DFT results

tetradymite (Bi₂Te₂S) [R3̄m, No. 166] by r²SCAN+D4 → interlayer sliding barrier 1.67 meV Å⁻², energy barrier for interlayer sliding at the more resistant gap if two exist 1.67 meV Å⁻²
triclinic BiRuO₅ [P1, No. 1] by r²SCAN+rVV10 → interlayer sliding barrier 5.44 meV Å⁻², energy barrier for interlayer sliding at the more resistant gap if two exist 5.44 meV Å⁻²
rhombohedral Cu₂Te₃I₂ [R3̄m, No. 166] by r²SCAN+rVV10 → interlayer sliding barrier 1.94 meV Å⁻², energy barrier for interlayer sliding at the more resistant gap if two exist 1.94 meV Å⁻²
rhombohedral Na₂CaSi₄ [R3̄m, No. 166] by r²SCAN+rVV10 → interlayer sliding barrier 1.42 meV Å⁻², energy barrier for interlayer sliding at the more resistant gap if two exist 1.42 meV Å⁻²
monoclinic SrAu₂F₈ [P2/c, No. 13] by r²SCAN+rVV10 → interlayer sliding barrier 2.02 meV Å⁻², energy barrier for interlayer sliding at the more resistant gap if two exist 2.02 meV Å⁻²
CdI2-type MnI₂ by optB86b-vdW → interlayer sliding barrier 1.23 meV Å⁻², energy barrier for interlayer sliding at the more resistant gap if two exist 1.23 meV Å⁻²